* BaSn2P2 in R-3m: r2SCAN+rVV10 MFP below which phonons contribute 50% of κ_lat at 300 K (r²SCAN, BTE) 33.8 nm, relative weight of four-phonon processes in the scattering of heat-conducting phonons at 300 K (r2SCAN Boltzmann transport) 21.6 %